Calculated properties

C5H4N2O3S2 (space group P-1), -3.6% biaxial strain in the (001) plane, other dimensions held by CAM-B3LYP → calculated smallest direct gap 6.089 eV
Zr3Sn2S3Se7 (space group P3m1) by HSE06 → calculated smallest direct gap 1.660 eV
HgInBr (space group F-43m) by PBEsol → calculated smallest direct gap 1.765 eV
C2H12F6N6Ti (space group C2/m), P = 4 GPa by sX-LDA → calculated smallest direct gap 3.587 eV
AgAlSeTe (space group I212121) by HSE06 → calculated smallest direct gap 2.061 eV
In3Al2Sb4As (space group Imm2) by mBEEF → calculated smallest direct gap 0.472 eV
CaGeBr6 (space group Fm-3m), keeping the SrGeBr6 lattice by evGW0@r2SCAN → calculated smallest direct gap 2.320 eV
CsAu3Se2 (space group P-3m1), keeping the CsAu3Te2 lattice by WC → calculated smallest direct gap 2.820 eV